First-principles data

Pb5SnTe6 [C2/m, monoclinic], +2.25% biaxial strain in the (100) plane, other dimensions held / r²SCAN / softest optical mode frequency at q = 0 (negative if unstable): -47.35 cm^-1
Ba2Y2Ag2S2Te3Se [Cm] / r²SCAN / E_form: -1.69 eV per atom
Cs3IF2 [Immm] / r²SCAN+rVV10 / occupation n_5p per Cs atom: 5.9 / DOS-weighted average of E − E_VBM over occupied Cs 5p states: -6.31 eV / occupation n_5p per I atom: 5.7 / DOS-weighted average of E − E_VBM over occupied I 5p states: -0.28 eV / occupation n_2p per F atom: 5.9 / DOS-weighted average of E − E_VBM over occupied F 2p states: -1.23 eV
half-Heusler ErAuSn / r²SCAN / k²_max (thickness-shear mode): 1.5 % / largest effective transverse piezoelectric coefficient of a clamped film: 0.40 C/m² / energy-harvesting figure of merit FOM_max: 0.88 GPa
ScHfNiSi2 [C2/m, monoclinic] / r²SCAN / ħω_p: 3.12 eV / RMS Fermi velocity: 3.82 ×10⁵ m/s / ρ_0λ product: 20.5 ×10⁻¹⁶ Ω m² / minimum plasma frequency: 2.90 eV / Drude plasma energy (maximum over directions): 3.46 eV / ρ × λ (best axis): 16.4 ×10⁻¹⁶ Ω m²
K4ZnSeS2 [P-1, triclinic] / HSE06 / calculated minimum direct band gap: 2.85 eV / crystal density: 2.56 g/cc / energy relative to competing phases: 39 meV per atom
Tm6SeO12 [R-3] / r²SCAN shifted to the HSE06 gap (remark: 4f levels left out) / direct absorption onset at α = 1 μm⁻¹: 4.00 eV / calculated onset energy in excess of the band gap E_g: 0.15 eV / direct absorption onset at α = 10 μm⁻¹: 5.66 eV / absorption coefficient at 589 nm from direct transitions: 0.00 per μm / ideal solar cell efficiency for a 0.5 μm thick absorber with direct absorption only: 0.0 %
Ag7Cu3 [Amm2, orthorhombic] / PET-OMAD-S (machine-learned potential) / E_form: 0.06 eV per atom